Simulation summary

At the DFT (r2SCAN) level, orthorhombic MgTeO₄ in No. 65 shows a density of 5.38 g/cm³, an energy above competing phases of 21 meV/atom and a cohesive energy of 4.31 eV/atom.
At the DFT (PBE) level, triclinic TlLu₂SCl₅ in No. 2 shows a density of 4.24 g/cm³, an energy above competing phases of -5 meV/atom and a cohesive energy of 4.26 eV/atom.
In experiments on CuHgSCl (orthorhombic), the density is 6.16 g/cm³ (298 K, experimental density). At the r²SCAN+rVV10 level, orthorhombic CuHgSCl in No. 55 shows a density of 6.41 g/cm³, an energy above competing phases of 0 meV/atom and a cohesive energy of 2.83 eV/atom.
At the r²SCAN+rVV10 level, BaAg2O4 in Cmmm shows a density of 5.87 g/cm³, an energy above competing phases of 97 meV/atom and a cohesive energy of 3.88 eV/atom.